Calculated properties

CoCaTeO₆ in C2 was studied in r²SCAN+U, where its cv at 298 K equals 0.498 J/g·K.

Within DFT (r2SCAN), the La-Ru-Sn compound La₈RuSn₂ in C2/m is found to have a formation energy from the elements of -0.46 eV per atom.

Within MACE-MPA-0 (machine-learned potential), the Mn-Cu-Zn-Ga compound MnCu₄ZnGa₂ in P4/mmm is found to have a modulus of rigidity (Hill average) of 29.16 GPa, a Young's modulus (Voigt–Reuss–Hill average) of 80.23 GPa, a stiffness matrix element C11 of 151.1 GPa, a stiffness matrix element C12 of 70.40 GPa, a stiffness matrix element C13 of 104.2 GPa and a stiffness matrix element C33 of 109.6 GPa.

the Y-Rh-Zn compound Y₃RhZn in Fmmm was studied in DFT (r2SCAN), where its principal component of the electric field gradient at the rhodium site equals -5.34 ×10²¹ V/m², its rhodium electric field gradient (EFG) asymmetry parameter equals 0.95, its principal component of the electric field gradient at the zinc site equals -0.56 ×10²¹ V/m², its zinc electric field gradient (EFG) asymmetry parameter equals 0.73, its magnitude of CQ(Zn) equals 1.65 MHz and its highest zero-field quadrupole resonance frequency of the Zn nuclei equals 0.456 MHz.

PdGeF6 in P-31c was studied in DFT (r2SCAN), where its net magnetic moment μ equals 0.00 μ_B/atom.

Within PBEsol+DMFT, the Zr_Hf defect in Hf-Fe-Al compound HfFe₂Al in P4/mmm (12.5% Zr doping) (remark: doubtful: the result may owe much to the strain of another method's geometry) is found to have a max. long-lived d moment (PM state) of 0.548 μ_B and a largest instantaneous d-shell moment m_inst of 1.759 μ_B.

Within r²SCAN+rVV10, rubidium thallium hafnium selenide (RbTlHfSe₃) in P2₁/m is found to have a principal component of the electric field gradient at the hafnium site of -5.06 ×10²¹ V/m², a hafnium electric field gradient (EFG) asymmetry parameter of 0.58, a magnitude of CQ(Hf) of 412 MHz and a highest zero-field quadrupole resonance frequency of the Hf nuclei of 85.1 MHz.

barium palladium germanide (BaPd₂Ge₂) in I4/mmm was studied in DFT (r2SCAN), where its volume per atom equals 22.3 Å³ per atom.

Within DFT (r2SCAN), the Pt-Ag-Zn compound Pt₂AgZn₆ in C2/m is found to have a shear modulus G of 38.7 GPa, a Young's modulus E of 106 GPa, a Poisson's ratio (μ) of 0.37, a crystallographic density Dx of 11.4 g/cm³, a B of 138 GPa and an elastic anisotropy index Aᵁ of 1.9.

platinum monogermanide in P6₃/mmc was studied in DFT (r2SCAN), where its minimum Pt–Ge interatomic distance equals 2.59 Å.

the La-Ir-Sn compound La₂IrSn₄ in Amm2 was studied in DFT (r2SCAN), where its mean Bader charge on lanthanum atoms equals 1.47 e, its mean Bader charge on iridium atoms equals -1.50 e and its mean Bader charge on tin atoms equals -0.36 e.

Within DFT (r2SCAN), zinc beryllium selenide (ZnBeSe₂) in Cm (at T = 600 K) is found to have a frequency ω at which the normalized cumulative κL of 100 nm grains reaches 50% of 66 cm^-1 and a frequency ω at which the normalized cumulative κL of 100 nm grains reaches 90% of 155 cm^-1.